With DFT (PBEsol), we obtain for tetragonal YHfNi (space group P4/nmm, no. 129) a unit cell volume of 125.4 Å³, a number of atoms in the cell of 6 and a volume per atom of 20.89 Å³.
Calculations on gray tin (Sn) with r2SCAN meta-GGA yield a unit cell volume (8 atoms) of 282.9 Å³ and a volume per atom of 35.36 Å³.
With r2SCAN meta-GGA, we obtain for orthorhombic Rb₂NiS₂ (space group Immm, no. 71) a cell volume (Z = 2) of 248.6 Å³.
Calculations on monoclinic Sr₄Pt (space group P2/m, no. 10) with rev-vdW-DF2 yield a unit cell volume of 227.1 Å³ and a number of formula units Z of 1.
Calculations on orthorhombic KLi₂AuO₂ (space group Imm2, no. 44) with vdW-DF-C09 (remark: doubtful: it relaxed to a cell whose proportions differ from the given one's by over 8%) yield a volume of the unit cell (12 atoms) of 175.6 Å³.
Calculations on orthorhombic Sr₂IrPtGe₆ (space group Amm2, no. 38) with SG4 yield a cell volume V of 399.1 Å³ and a number of atoms in the cell of 20.
Calculations on Na6HSe2F (space group Fm-3m) with r2SCAN+rVV10 yield a cell volume of 712.0 Å³ and a number of atoms in the cell of 40.
With PET-MAD-S 1.6 (machine-learned potential), we obtain for tetragonal PtCuAl₄ (space group P4/mmm, no. 123) a unit cell volume of 99.97 Å³ and a number of atoms in the cell of 6.
With r2SCAN meta-GGA, we obtain for tetragonal CdGaAlS₄ (space group I4̄, no. 82) a unit cell volume of 319.6 Å³ and a number of formula units Z of 2.
Calculations on tetragonal ThOSe (space group P4/nmm, no. 129) with optB86b-vdW yield a unit cell volume of 114.2 Å³ and a number of formula units Z of 2.
Calculations on orthorhombic SrAl₂O₄ (space group Pnma, no. 62) with SevenNet-0 (machine-learned potential) yield a volume of the conventional unit cell of 293.3 Å³ and a number of formula units Z of 4.
With r2SCAN meta-GGA, we obtain for tetragonal Hf₄CrC₂N₃ (space group I4mm, no. 107) (remark: not the ground state) a conventional cell volume of 230.5 Å³ and a number of atoms in the cell of 20.